Computed values

formula & symmetry & case & theory & electronic specific-heat coefficient γ [mJ/(mol K²)] \\
\hline
SrRuGa & P4/nmm, no. 129 & - & PBEsol+DMFT & 4.662 \\
Hf$_3$MoAl$_2$ & P$\bar{3}$m1, no. 164 & - & PBEsol+DMFT & 3.090 \\
RuIr$_3$ & Pm$\bar{3}$m, no. 221 & on the lattice of ZrIr3 & PBEsol+DMFT & 10.628 \\
Mo3Rh2Co & P-6m2 & - & PBEsol+DMFT & 21.564 \\
Cu$_2$Al$_5$ & - & film, in (101) orientation,, about 8 Å thick, with Co for the outermost Cu & PBEsol+DMFT & 16.758 \\
HfZr$_2$Ag & - & film, in (110) orientation,, about 9 Å thick, with Nb for the outermost Zr & PBEsol+DMFT & 16.956 \\
Co2N & Pnnm & - & PBEsol+DMFT & 14.547 \\
(001) Hf$_2$CoN$_2$ surface & I4/mmm, no. 139 & 17.4 Å film & PBEsol+DMFT & 7.805 \\
Ta$_2$CoRu$_5$ & I4/mmm, no. 139 & at 3 GPa & PBEsol+DMFT & 26.848 \\
PdSnSb$_2$ & Cmmm, no. 65 & - & PBEsol+DMFT & 5.364 \\
ScFeGa$_5$ & P4/mmm, no. 123 & - & PBEsol+DMFT & 9.163 \\
Pd3In & Immm & - & PBEsol+DMFT & 2.872 \\
CaCoAs2 & P4/nmm & at 6 GPa & PBEsol+DMFT & 9.064 \\
Co4Ag2AlSn & P4/mmm & 2 + 2 superlattice & PBEsol+DMFT & 70.896 \\
ZrTiAs$_2$Te$_2$ & Imm2, no. 44 & - & PBEsol+DMFT & 1.716 \\
Sr2Ru4Ge2AsP & Amm2 & -1% biaxial strain in the (100) plane & PBEsol+DMFT & 10.70 \\